We ran LAK on Zn2STe (space group P-4m2) and found that its volume of the conventional unit cell is 99.97 Å³, its number of formula units Z is 1 and its volume per atom is 24.99 Å³. When Rh$_3$V (space group No. 221) is calculated with vdW-DF-C09, the volume of the conventional unit cell (4 atoms) is 53.31 Å³. We ran r²SCAN on Y$_6$CS$_5$ (space group No. 12) and found that its volume of the conventional unit cell (24 atoms) is 492.2 Å³. We ran PET-OMat-S (machine-learned potential) on Na$_4$H$_3$F (space group No. 221) and found that its volume of the conventional unit cell (Z = 1) is 109.7 Å³. We ran r2SCAN+rVV10 on AgCo$_2$Ti$_2$ (space group No. 127) and found that its volume of the conventional unit cell is 136.2 Å³ and its number of atoms in the cell is 10. When Ti$_3$CP (space group No. 63) is calculated with r²SCAN, the volume of the conventional unit cell (20 atoms) is 260.8 Å³ and the volume per atom is 13.04 Å³. We ran HSE on Al$_8$Rh$_2$NiCoIr$_2$ (space group No. 44) and found that its volume of the conventional unit cell is 394.5 Å³ and its number of atoms in the cell is 28. When CoCaF$_5$ (space group No. 12) is calculated with r2SCAN+U, the volume of the conventional unit cell (Z = 2) is 203.3 Å³ and the volume per atom is 14.52 Å³. We ran GGA-PBEsol on Fr$_5$HF$_4$ (space group No. 87) and found that its volume of the conventional unit cell (20 atoms) is 578.1 Å³. We ran GGA-PBEsol on Co4GaGe3 (space group R3) and found that its volume of the conventional unit cell (hexagonal axes) is 288.4 Å³ and its number of formula units Z is 3. When PrB3O6 (space group C2/c) is calculated with r2SCAN+rVV10, the volume of the conventional unit cell (Z = 4) is 408.4 Å³ and the volume per atom is 10.21 Å³. When Al$_2$NiTi (space group No. 26) is calculated with GGA-PBE, the volume of the conventional unit cell is 116.0 Å³ and the number of formula units Z is 2. When Hf$_2$YN$_2$ (space group No. 71) is calculated with r²SCAN, the volume of the conventional unit cell (10 atoms) is 154.2 Å³ and the volume per atom is 15.42 Å³. When CuBiSe$_2$ (space group No. 62) is calculated with r²SCAN, the volume of the conventional unit cell is 401.9 Å³ and the number of atoms in the cell is 16. When Bi$_5$TlSr$_2$ (space group No. 139) is calculated with r²SCAN, the volume of the conventional unit cell (Z = 2) is 549.8 Å³. When Al$_2$AuMg (space group No. 63) is calculated with GGA-PBEsol, the volume of the conventional unit cell is 285.8 Å³ and the number of atoms in the cell is 16. When Zn$_6$NiIr (space group No. 25) is calculated with MACE-MPA-0 (machine-learned potential), the volume of the conventional unit cell is 109.2 Å³ and the number of atoms in the cell is 8. We ran r2SCAN+rVV10 on V$_4$SnO$_{12}$ (space group No. 2) and found that its volume of the conventional unit cell (17 atoms) is 199.6 Å³ and its volume per atom is 11.74 Å³. We ran MS1 on V2PdCu (space group P4/mmm) and found that its volume of the conventional unit cell (Z = 1) is 52.16 Å³ and its volume per atom is 13.04 Å³. We ran r²SCAN on Fr$_4$Br$_3$I (space group No. 65) and found that its volume of the conventional unit cell is 875.5 Å³, its number of atoms in the cell is 16 and its volume per atom is 54.72 Å³. When BiNi2SnO6 (space group R3) is calculated with r2SCAN+U, the volume of the conventional unit cell (hexagonal axes, Z = 3) is 351.3 Å³. When MgSnGe$_2$N$_4$ (space group No. 8) is calculated with GGA-PBEsol, the volume of the conventional unit cell (16 atoms) is 213.2 Å³. When Ta2Se (space group P4/nmm) is calculated with r2SCAN+D3(BJ), the volume of the conventional unit cell is 112.3 Å³ and the number of formula units Z is 2. We ran PET-OMAD-S (machine-learned potential) on cubic CdTe and found that its volume of the conventional unit cell (Z = 4) is 274.1 Å³ and its volume per atom is 34.26 Å³. We ran PET-OMat-S (machine-learned potential) on Ba2Ca4AlPb (space group P-1) and found that its volume of the conventional unit cell is 644.1 Å³ and its number of atoms in the cell is 16. We ran Stillinger-Weber (force field) on Zn$_4$S$_2$SeTe (space group No. 1) and found that its volume of the conventional unit cell is 183.0 Å³ and its number of formula units Z is 1. We ran GGA-PBEsol on Ni$_3$TiSc$_2$ (space group No. 194) and found that its volume of the conventional unit cell (12 atoms) is 173.1 Å³. When B4P3Sb (space group P3m1) is calculated with LDA, the volume of the conventional unit cell is 102.4 Å³, the number of formula units Z is 1 and the volume per atom is 12.79 Å³. When InGaAsSb (space group R3m) is calculated with PET-OMat-S (machine-learned potential), the volume of the conventional unit cell (hexagonal axes) is 357.7 Å³ and the number of formula units Z is 3. We ran LDA on VNb$_2$HfN$_4$ (space group No. 156) and found that its volume of the conventional unit cell (Z = 1) is 80.82 Å³. When Ru$_3$HfSc$_2$Si$_3$ (space group No. 38) is calculated with HSE, the volume of the conventional unit cell is 274.7 Å³ and the number of formula units Z is 2. When CuAg (space group No. 123) is calculated with PET-OMAD-S (machine-learned potential), the volume of the conventional unit cell (Z = 1) is 28.04 Å³.